DFT results

LDA gives B2AsSb [R3m] a unit cell volume (hexagonal axes, 12 atoms) of 184.4 Å³ and a volume per atom of 15.36 Å³.
GGA-PBE gives Ca3BiBO3 [#194] a cell volume V (Z = 2) of 304.5 Å³.
MACE-MPA-0+D3(BJ) (machine-learned potential) predicts that SrCa2Se3 [#164] has a unit cell volume (6 atoms) of 162.1 Å³ and a volume per atom of 27.02 Å³.
r²SCAN gives ZrTiO4 [I-4m2] a conventional cell volume of 154.3 Å³ and a number of atoms in the cell of 12.